[HSE06 with spin–orbit coupling] Cd2GeAs4 in Pnma, no. 62: intrinsic charge-carrier density (ni, 600 K) = 3.2e+16 per cm³, intrinsic charge-carrier density (ni, 900 K) = 6.6e+17 per cm³
[r2SCAN+rVV10] GaLiP2Se6 in P-31c, no. 163: electron effective mass for density of states calculations = 0.23 m0, electron effective density of states (Nc) at 300 K = 2.8e+18 per cm³, energy of the next conduction band above the lowest one = 0.64 eV, hole effective mass = 1.0 m0, hole density-of-states effective mass = 3.8 m0, effective density of states in the valence band at 300 K = 1.9e+20 per cm³
[r2SCAN meta-GGA] OsTbB2 in Pnma, no. 62: E_f = -0.6 eV atom⁻¹
[AM05, Reuss's bound, as under hydrostatic pressure] CaTiSiO5 in C2/c: bulk modulus B0 = 119 GPa; vs observed: bulk modulus = 131.4 GPa (titanite structure, A2/a, isothermal, high-pressure phase, fit to data above 3.6 GPa, K' fixed at 4, high-pressure X-ray diffraction)
[r2SCAN+DMFT at 600 K with J = 0.44 eV and a fixed double counting] pyrite-type cobalt ditelluride, j: 0.44, double counting: fixed, bands: r2scan, kelvin: 600: percentage of magnetic-ion-derived states at the poorer edge of the DMFT gap Eg, reported as 0 if Eg is zero or set by a wide band = 0.00 %
[r2SCAN meta-GGA] Pt4Ga3Al in R3: bandgap calculated with spin–orbit coupling (SOC) = 0.00 eV
[r2SCAN with HSE06 band edges] RbZn2HP2O8 in P-1, no. 2, point defect F_O, Wyckoff position 2i (0.43, 0.7, 0.55), at the chemical potential limit that most favours the defect: formation energy E_f of the defect with charge +1 for a Fermi level at the top of the valence band = -1.84 eV, formation energy E_f of the defect with charge -1 for a Fermi level at the top of the valence band = 5.22 eV
[r2SCAN meta-GGA] Ti2Ga/InAlAs2 (001) interface: interface energy = 0.21 J/m²
[r2SCAN+rVV10] GaAgBa2N in P21/m, no. 11: E_f = -0.5 eV atom⁻¹
[r2SCAN+SOC] Ir2TaTi in P4/mmm, no. 123, (110) face, 4.1 Å thin film (remark: doubtful: it includes the strain energy of another functional's geometry): γ_surf = 2.7 J/m²
[HSE06 with spin–orbit coupling] interface of GaP0.875As0.125 with In0.25Ga0.75As0.8125P0.1875, coherently strained to (001)-oriented GaAs: band offset CBM(In0.25Ga0.75As0.8125P0.1875) − CBM(GaAs0.125P0.875) = -0.214 eV, band offset VBM(GaAs0.125P0.875) − VBM(In0.25Ga0.75As0.8125P0.1875) = -0.235 eV, calculated energy gap of GaP0.875As0.125 = 1.61 eV, calculated energy gap of In0.25Ga0.75As0.8125P0.1875 = 1.17 eV
[r2SCAN meta-GGA] GaCsH2 in Pnma, no. 62: elastic constant C44 = 12.3 GPa, elastic constant C55 = 12.4 GPa, elastic constant C66 = 9.5 GPa